{"compound": "Nb4SnB3", "space_group": "P63/mmc", "method": "r²SCAN", "calculated band gap with spin-orbit coupling [eV]": 0.00}
{"compound": "monoclinic Cu₁₆Zn₈RuSi₇Te₁₆S₁₆", "space_group": "P2", "method": "r²SCANh", "calculated band gap with spin-orbit coupling [eV]": 0.97, "density [g/cm³]": 5.21, "energy above competing phases [meV/atom]": 80}
{"compound": "cubic Sc₄Sn₃", "space_group": "I4̄3d", "method": "HSE06", "calculated band gap with spin-orbit coupling [eV]": 0.00}
{"compound": "orthorhombic YPd₂Au₅", "space_group": "Pbam", "method": "r²SCAN", "calculated band gap with spin-orbit coupling [eV]": 0.00}